Computed values

r2SCAN+U+rVV10 run on monoclinic VLiCs2I6 (C2/m) finished: V-projected spin moment magnitude from a calculation with spin-orbit coupling = 2.01 Bohr magnetons
r2SCAN meta-GGA run on rhombohedral ReRaF6 (R-3m) finished: Re-projected spin moment magnitude from a calculation with spin-orbit coupling = 1.45 Bohr magnetons, net μ_spin (SOC) = 2.95 μB per formula unit
r2SCAN+rVV10 run on orthorhombic Fe2RbTe3 (Cmcm) finished: Fe-projected spin moment magnitude from a calculation with spin-orbit coupling = 3.19 Bohr magnetons
r2SCAN meta-GGA run on hexagonal SnRhMn (P63/mmc) finished: Mn-projected spin moment magnitude from a calculation with spin-orbit coupling = 4.05 Bohr magnetons, Rh-projected spin moment magnitude from a calculation with spin-orbit coupling = 0.22 Bohr magnetons, net μ_spin (SOC) = 4.20 μB per formula unit
r2SCAN+rVV10 run on rhombohedral Pu3SrBr8 (R-3m) finished: Pu-projected spin moment magnitude from a calculation with spin-orbit coupling = 5.33 Bohr magnetons, net μ_spin (SOC) = 17.59 μB per formula unit
r2SCAN meta-GGA run on Sc3CoIr2 (P-3m1) finished: Co-projected spin moment magnitude from a calculation with spin-orbit coupling = 1.40 Bohr magnetons
r2SCAN meta-GGA run on monoclinic AmPO4 (P21/c) finished: Am-projected spin moment magnitude from a calculation with spin-orbit coupling = 5.36 Bohr magnetons, net μ_spin (SOC) = 5.84 μB per formula unit
r2SCAN+U run on monoclinic FeCuTlF6 (C2) finished: Cu-projected spin moment magnitude from a calculation with spin-orbit coupling = 0.80 Bohr magnetons, Fe-projected spin moment magnitude from a calculation with spin-orbit coupling = 4.04 Bohr magnetons
r2SCAN meta-GGA run on cubic PtIrTi6 (Pm-3) finished: Ti-projected spin moment magnitude from a calculation with spin-orbit coupling = 0.34 Bohr magnetons, net μ_spin (SOC) = 0.70 μB per formula unit
r2SCAN meta-GGA run on triclinic NpLa3Ca2N6 (P-1) finished: Np-projected spin moment magnitude from a calculation with spin-orbit coupling = 1.66 Bohr magnetons, net μ_spin (SOC) = 1.88 μB per formula unit
r2SCAN meta-GGA run on CeAu4Cd2 (I4/mmm) finished: Ce-projected spin moment magnitude from a calculation with spin-orbit coupling = 0.97 Bohr magnetons
r2SCAN+rVV10 run on Tl2CePuS4 (P2/m) finished: Ce-projected spin moment magnitude from a calculation with spin-orbit coupling = 0.97 Bohr magnetons, Pu-projected spin moment magnitude from a calculation with spin-orbit coupling = 4.53 Bohr magnetons
r2SCAN meta-GGA run on tetragonal Heusler MnRh2Sb finished: Rh-projected spin moment magnitude from a calculation with spin-orbit coupling = 0.25 Bohr magnetons, Mn-projected spin moment magnitude from a calculation with spin-orbit coupling = 3.98 Bohr magnetons, net μ_spin (SOC) = 4.47 μB per formula unit
r2SCAN+rVV10 run on Tl2TaCl6 (C2/m) finished: Ta-projected spin moment magnitude from a calculation with spin-orbit coupling = 0.51 Bohr magnetons
r2SCAN+rVV10 run on Gd6IrCl10 (P-1) finished: Gd-projected spin moment magnitude from a calculation with spin-orbit coupling = 7.00 Bohr magnetons